Computed values

r²SCAN predicts that Mg5 Rh2 Y1 (Immm, no. 71) has an Y 4d electron count per atom (filled states) of 2.1, an occupied Y 4d band centre relative to E_F of -2.03 eV, a Rh 4d electron count per atom (filled states) of 8.9 and an occupied Rh 4d band centre relative to E_F of -2.25 eV. r²SCAN predicts that Bi1 Ge2 Sc6 Te3 (C2/m, no. 12) has a Bi 6s electron count per atom (filled states) of 1.7, an occupied Bi 6s band centre relative to E_F of -11.39 eV, a Bi 6p electron count per atom (filled states) of 4.0, an occupied Bi 6p band centre relative to E_F of -2.77 eV, a Te 5s electron count per atom (filled states) of 1.7 and an occupied Te 5s band centre relative to E_F of -12.26 eV. r²SCAN predicts that Fe3Zn4 (I4/mmm) has a Fe 3d electron count per atom (filled states) of 6.8, an occupied Fe 3d band centre relative to E_F of -2.76 eV, a Zn 3d electron count per atom (filled states) of 10 and an occupied Zn 3d band centre relative to E_F of -7.87 eV. r²SCAN gives Ag2 La1 Mg3 (C2/m, no. 12) a La 5d electron count per atom (filled states) of 2.4, an occupied La 5d band centre relative to E_F of -1.45 eV, a La 4f electron count per atom (filled states) of 0.1, an occupied La 4f band centre relative to E_F of -1.29 eV, an Ag 4d electron count per atom (filled states) of 9.8 and an occupied Ag 4d band centre relative to E_F of -5.22 eV. r²SCAN gives CaW2B6 (Immm) a W 5d electron count per atom (filled states) of 4.8, an occupied W 5d band centre relative to E_F of -3.94 eV, a B 2p electron count per atom (filled states) of 2.6 and an occupied B 2p band centre relative to E_F of -4.84 eV. r2SCAN+rVV10 gives Cd2 Cl7 Cs2 Rb1 (I4/mmm, no. 139) a Cs 5p electron count per atom (filled states) of 6.0, a DOS-weighted average of E − E_VBM over occupied Cs 5p states of -6.14 eV, a Rb 4p electron count per atom (filled states) of 6.0, a DOS-weighted average of E − E_VBM over occupied Rb 4p states of -8.63 eV, a Cd 4d electron count per atom (filled states) of 10 and a DOS-weighted average of E − E_VBM over occupied Cd 4d states of -6.61 eV. r2SCAN+rVV10 gives Sc6Bi5Sb (C2/m) a Sb 5s electron count per atom (filled states) of 1.6, an occupied Sb 5s band centre relative to E_F of -9.57 eV, a Sb 5p electron count per atom (filled states) of 4.0 and an occupied Sb 5p band centre relative to E_F of -2.72 eV. r²SCAN predicts that Cu2 Pd2 Sb1 (R-3m, no. 166) has a Sb 5p electron count per atom (filled states) of 3.5 and an occupied Sb 5p band centre relative to E_F of -4.80 eV. r²SCAN predicts that Ni4 Sn2 Y3 (C2/m, no. 12) has a Sn 5p electron count per atom (filled states) of 3.2 and an occupied Sn 5p band centre relative to E_F of -3.18 eV. r²SCAN predicts that Au3 Ge1 P7 (P2₁/m, no. 11) has a P 3p electron count per atom (filled states) of 3.5 and an occupied P 3p band centre relative to E_F of -5.21 eV. r²SCAN gives Ag2 In1 Y8 (C2/m, no. 12) an Y 4d electron count per atom (filled states) of 2.0, an occupied Y 4d band centre relative to E_F of -1.19 eV, an Ag 4d electron count per atom (filled states) of 9.7, an occupied Ag 4d band centre relative to E_F of -5.29 eV, an In 5s electron count per atom (filled states) of 1.2 and an occupied In 5s band centre relative to E_F of -5.85 eV. r²SCAN predicts that TbIrIn (P-62m) has an In 5p electron count per atom (filled states) of 2.1 and an occupied In 5p band centre relative to E_F of -2.98 eV. r²SCAN gives Na4SrHg3F12 (Im-3) a Hg 5d electron count per atom (filled states) of 9.9, a DOS-weighted average of E − E_VBM over occupied Hg 5d states of -4.33 eV, a F 2p electron count per atom (filled states) of 5.7 and a DOS-weighted average of E − E_VBM over occupied F 2p states of -2.11 eV. r²SCAN gives Cu9 La2 Mg3 (C222, no. 21) a La 5d electron count per atom (filled states) of 2.8, an occupied La 5d band centre relative to E_F of -2.49 eV, a La 4f electron count per atom (filled states) of 0.2, an occupied La 4f band centre relative to E_F of -1.95 eV, a Cu 3d electron count per atom (filled states) of 9.8 and an occupied Cu 3d band centre relative to E_F of -3.03 eV. r2SCAN+rVV10 predicts that (CH₆N₃)(BF₄) (R3m, no. 160) has a C 2p electron count per atom (filled states) of 1.8, a DOS-weighted average of E − E_VBM over occupied C 2p states of -5.93 eV, a H 1s electron count per atom (filled states) of 0.5, a DOS-weighted average of E − E_VBM over occupied H 1s states of -7.22 eV, a B 2p electron count per atom (filled states) of 0.8 and a DOS-weighted average of E − E_VBM over occupied B 2p states of -6.35 eV. r²SCAN predicts that Am1 O12 Y6 (R-3, no. 148) has an O 2p electron count per atom (filled states) of 4.8 and a DOS-weighted average of E − E_VBM over occupied O 2p states of -1.92 eV. r²SCAN predicts that TlLa3O6 (Cmc21) has a Tl 6s electron count per atom (filled states) of 0.8, a DOS-weighted average of E − E_VBM over occupied Tl 6s states of -5.07 eV, a Tl 6p electron count per atom (filled states) of 0.8, a DOS-weighted average of E − E_VBM over occupied Tl 6p states of -2.16 eV, a La 5d electron count per atom (filled states) of 1.1 and a DOS-weighted average of E − E_VBM over occupied La 5d states of -1.74 eV. r2SCAN+rVV10 predicts that C4H3KN2O4 (C2/c) has a N 2p electron count per atom (filled states) of 2.7, a DOS-weighted average of E − E_VBM over occupied N 2p states of -5.57 eV, a H 1s electron count per atom (filled states) of 0.7 and a DOS-weighted average of E − E_VBM over occupied H 1s states of -4.84 eV. r2SCAN+U+rVV10 predicts that Cl2 Cr1 I2 Rb2 (Cmce, no. 64) has a Cl 3p electron count per atom (filled states) of 5.6 and a DOS-weighted average of E − E_VBM over occupied Cl 3p states of -3.59 eV. r²SCAN gives La5Co2Sb (I4/mcm) a Sb 5s electron count per atom (filled states) of 1.5, an occupied Sb 5s band centre relative to E_F of -9.40 eV, a Sb 5p electron count per atom (filled states) of 3.7 and an occupied Sb 5p band centre relative to E_F of -2.70 eV. r2SCAN+rVV10 predicts that (H3O)CdCl3 (Pnma) has a Cl 3p electron count per atom (filled states) of 5.6 and a DOS-weighted average of E − E_VBM over occupied Cl 3p states of -1.36 eV. r2SCAN+rVV10 predicts that C₁₀H₁₄CuIS₂ (C2/m, no. 12) has an I 5p electron count per atom (filled states) of 5.6 and a DOS-weighted average of E − E_VBM over occupied I 5p states of -2.06 eV. r²SCAN predicts that B6 Mg1 Mn2 (Immm, no. 71) has a Mn 3d electron count per atom (filled states) of 5.8, an occupied Mn 3d band centre relative to E_F of -2.80 eV, a B 2p electron count per atom (filled states) of 2.7 and an occupied B 2p band centre relative to E_F of -5.10 eV. r2SCAN+rVV10 predicts that Ge1 La6 Sb5 (C2/m, no. 12) has a La 5d electron count per atom (filled states) of 2.0, a La 4f electron count per atom (filled states) of 0.1, an occupied La 4f band centre relative to E_F of -0.85 eV, a Ge 4s electron count per atom (filled states) of 1.5, an occupied Ge 4s band centre relative to E_F of -6.93 eV and a Ge 4p electron count per atom (filled states) of 3.1. r2SCAN+rVV10 predicts that Cs2 I4 Pt1 (I4/mmm, no. 139) has a Cs 5p electron count per atom (filled states) of 6.0, a DOS-weighted average of E − E_VBM over occupied Cs 5p states of -7.52 eV, a Pt 5d electron count per atom (filled states) of 9.0, a DOS-weighted average of E − E_VBM over occupied Pt 5d states of -1.58 eV, an I 5p electron count per atom (filled states) of 5.4 and a DOS-weighted average of E − E_VBM over occupied I 5p states of -1.66 eV. r²SCAN gives LiBa4AuO6 (Cmcm) a Ba 5p electron count per atom (filled states) of 5.9, a DOS-weighted average of E − E_VBM over occupied Ba 5p states of -11.11 eV, an Au 5d electron count per atom (filled states) of 8.8, a DOS-weighted average of E − E_VBM over occupied Au 5d states of -4.78 eV, an O 2p electron count per atom (filled states) of 5.3 and a DOS-weighted average of E − E_VBM over occupied O 2p states of -1.63 eV. r²SCAN predicts that Sc2 Zn17 (R-3m, no. 166) has a Sc 3d electron count per atom (filled states) of 2.4, an occupied Sc 3d band centre relative to E_F of -1.59 eV, a Zn 3d electron count per atom (filled states) of 10 and an occupied Zn 3d band centre relative to E_F of -7.88 eV. r2SCAN+U gives B2 Ba2 Fe2 Mg1 O18 P4 (P-1, no. 2) a Ba 5p electron count per atom (filled states) of 6.0, a DOS-weighted average of E − E_VBM over occupied Ba 5p states of -12.27 eV, a Fe 3d electron count per atom (filled states) of 6.2, a DOS-weighted average of E − E_VBM over occupied Fe 3d states of -3.13 eV, a B 2p electron count per atom (filled states) of 1.1 and a DOS-weighted average of E − E_VBM over occupied B 2p states of -7.92 eV. r²SCAN gives Cu6 Ge1 Se8 Ti1 (F-43m, no. 216) a Ge 4p electron count per atom (filled states) of 2.2, a Se 4p electron count per atom (filled states) of 4.7 and an occupied Se 4p band centre relative to E_F of -3.40 eV. r²SCAN predicts that Ba3 Lu2 O5 Se1 (P4/mmm, no. 123) has an O 2p electron count per atom (filled states) of 5.1, a DOS-weighted average of E − E_VBM over occupied O 2p states of -2.41 eV, a Se 4p electron count per atom (filled states) of 5.3 and a DOS-weighted average of E − E_VBM over occupied Se 4p states of -0.83 eV. r²SCAN gives HfZrRh2Bi2 (Pm) a Bi 6s electron count per atom (filled states) of 1.6, a DOS-weighted average of E − E_VBM over occupied Bi 6s states of -11.55 eV, a Bi 6p electron count per atom (filled states) of 3.5 and a DOS-weighted average of E − E_VBM over occupied Bi 6p states of -3.34 eV. r2SCAN+rVV10 gives CoSCl (Pmmn) a Co 3d electron count per atom (filled states) of 7.6, a DOS-weighted average of E − E_VBM over occupied Co 3d states of -1.97 eV, a S 3p electron count per atom (filled states) of 4.4, a DOS-weighted average of E − E_VBM over occupied S 3p states of -4.27 eV, a Cl 3p electron count per atom (filled states) of 5.4 and a DOS-weighted average of E − E_VBM over occupied Cl 3p states of -3.36 eV.